{"compound": "Mg3BN3", "space_group": "P4/mmm", "system": "Li-on-Mg substitution (Li(Mg))", "method": "r2SCAN, against HSE06's band edges", "ionization energy of the deepest defect level, measured from the nearer band edge [eV]": 0.55, "acceptor ionization energy [eV]": 0.55, "classical capture barrier height in the configuration coordinate diagram [eV]": 0.01, "photon energy at the acceptor emission maximum [eV]": 0.16}
{"compound": "alacranite (As8S9)", "space_group": "P2/c", "system": "Ge-on-As substitution (Ge(As))", "method": "r2SCAN+rVV10, against HSE06's band edges", "ionization energy of the deepest defect level, measured from the nearer band edge [eV]": 0.89, "donor ionization energy [eV]": 2.06, "acceptor transition level of the dopant relative to the valence-band maximum [eV]": 0.89}
{"compound": "thortveitite-type In2Si2O7", "system": "Mg in an interstitial position (Mg(i))", "method": "r2SCAN, against HSE06's band edges", "ionization energy of the deepest defect level, measured from the nearer band edge [eV]": 1.17}
{"compound": "Ti(CO3)2", "space_group": "P21/c", "system": "H in an interstitial position (H(i))", "method": "r2SCAN+rVV10, against HSE06's band edges", "ionization energy of the deepest defect level, measured from the nearer band edge [eV]": 0.50, "donor ionization energy [eV]": 0.50, "E_f(H_i⁺, EF = E_VBM) [eV]": -2.33}